First-principles data

* Cu1 Mg3 O4 (space group No. 221): DFT (PBEsol) conventional cell volume 74.11 Å³, number of formula units Z 1
* Au1 C1 La2 Rh1 (space group No. 123): r2SCAN meta-GGA unit cell volume 111.1 Å³, number of atoms in the cell 5
* Ag1 Au1 O8 Se2 (space group No. 1): r²SCAN+rVV10 cell volume (12 atoms) 170.2 Å³
* In1 Ni4 Sc1 (space group No. 65): r2SCAN meta-GGA unit cell volume (12 atoms) 171.2 Å³, volume per atom 14.26 Å³
* double perovskite Ba₂NiWO₆: HSE06+D3 volume of the unit cell 510.0 Å³, number of atoms in the cell 40, volume per atom 12.75 Å³
* B2 C2 Ni1 (space group No. 58): DFT (PBE) volume of the conventional unit cell 82.70 Å³, number of formula units Z 2
* ordered ZnSnSe₁.₅Te₀.₅ (space group No. 8): r2SCAN meta-GGA unit cell volume 476.8 Å³, number of atoms in the cell 16
* GeSi3 (space group P2/m): DFT-LDA cell volume V 161.8 Å³, number of atoms in the cell 8, volume per atom 20.23 Å³
* Ga1 Rb1 Se2 (space group No. 15): r²SCAN+rVV10 volume of the conventional unit cell (Z = 4) 493.9 Å³
* K3FeO4 (space group I4/mmm): HSE06 hybrid DFT unit-cell volume (16 atoms) 286.5 Å³, volume per atom 17.91 Å³
* ordered Zn₀.₅Hg₀.₅In₂S₄ (space group No. 216): PBE+D3(BJ) cell volume V 1264 Å³, number of atoms in the cell 56
* I1 O6 Sr1 Y1 (space group No. 163): r2SCAN meta-GGA volume of the conventional unit cell (18 atoms) 275.4 Å³
* rock-salt SnSe (space group Fm-3m): HISS volume of the conventional unit cell (Z = 4) 216.0 Å³
* NaPd2 (space group Fd-3m): HSE06 hybrid DFT volume of the unit cell 430.9 Å³, number of atoms in the cell 24
* Hg1 Sb4 Sn2 Zn1 (space group No. 82): DFT (PBEsol) volume of the unit cell 521.7 Å³, number of formula units Z 2, volume per atom 32.61 Å³
* hcp Cu (space group P63/mmc): r2SCAN meta-GGA cell volume (2 atoms) 23.16 Å³